Within r2SCAN, sinoite (Si$_2$ON$_2$) (element: Si, hole: whole) is found to have an energy of the first peak relative to the first inflection point of 0.5 eV.